Computed values

According to r2SCAN, SnTiAu2 in P4/mmm has a ρλ product along the least favorable axis of 37.1 ×10⁻¹⁶ Ω m². At the r2SCAN level, FeLaGe2 in P-1 shows a ρλ product along the least favorable axis of 60.1 ×10⁻¹⁶ Ω m². At the r²SCAN+rVV10 level, Sc4BBr6 in Pbam shows a ρλ product along the least favorable axis of 379 ×10⁻¹⁶ Ω m². At the r2SCAN level, ZrTiMn4 in C2/m shows a ρλ product along the least favorable axis of 52.8 ×10⁻¹⁶ Ω m². At the r2SCAN level, InPt2CaGe in P4/nmm shows a ρλ product along the least favorable axis of 20.1 ×10⁻¹⁶ Ω m². At the r2SCAN level, PtMnTi2 in P4/mmm shows a ρλ product along the least favorable axis of 14.7 ×10⁻¹⁶ Ω m². According to r2SCAN, Fe2HfP2 in P-3m1 has a ρλ product along the least favorable axis of 19.0 ×10⁻¹⁶ Ω m². At the r2SCAN level, PdFeTi6 in C2/m shows a ρλ product along the least favorable axis of 20.8 ×10⁻¹⁶ Ω m².